Simulation summary

| Crystal | Space group | Method | Result |
|---|---|---|---|
| tetragonal TaVO4 | I41md, tetragonal | r2SCAN+U | unit-cell volume 266.4 Å³; number of atoms in the cell 24 |
| Sc4SSeTe4 | Cm | rVV10 | unit-cell volume (20 atoms) 563.9 Å³ |
| trigonal NdAlSi2 | P-3m1, trigonal | HSE12 | unit-cell volume (Z = 2) 164.0 Å³ |
| A15 V3Ga | Pm-3n | OFR2 | unit-cell volume (Z = 2) 106.0 Å³; volume per atom 13.25 Å³ |
| triclinic Mg2Cd2TeSe3 | P1, triclinic | DFT-PBEsol | unit-cell volume 229.1 Å³; number of atoms in the cell 8 |
| rhombohedral Zn2Sc3AlO8 | R-3m, rhombohedral | DFT-r2SCAN | unit-cell volume (hexagonal axes) 475.8 Å³; number of atoms in the cell 42 |
| monoclinic CuGaW2O8 | P2, monoclinic | MACE-MPA-0 (machine-learned potential) | unit-cell volume 136.9 Å³; number of formula units Z 1 |
| tetragonal Ca6AgIn2 | P42/mnm, tetragonal | DFT-r2SCAN | unit-cell volume 566.1 Å³; number of formula units Z 2; volume per atom 31.45 Å³ |
| orthorhombic Pt2Au | Fmmm, orthorhombic | DFT-r2SCAN | unit-cell volume 192.0 Å³; number of formula units Z 4 |
| Pd8CuNiIn6 | I4/mmm | DFT-r2SCAN | unit-cell volume (32 atoms) 522.9 Å³ |
| AcInTe2 | P21/m | DFT-r2SCAN | unit-cell volume (8 atoms) 274.5 Å³ |
| cubic YMgPd2 | Fm-3m, cubic | DFT-r2SCAN | unit-cell volume (Z = 4) 303.0 Å³ |